Computed values

| formula | space group | case | functional | remark | mean dopant–neighbour distance over the 12 closest atoms [Å] | atomic volume change ΔΩ/Ω0 [%] |
|---|---|---|---|---|---|---|
| W2RuCuAl4 | Pmm2 | Zn substituting for Al (next to 6 Al, 2 Cu and 4 W), 1 in 16 | r2SCAN meta-GGA | doubtful: the cells may differ in a second way, such as a distortion that only some of them made, so their differences needn't come from the stated change | 2.738 | 0.101 |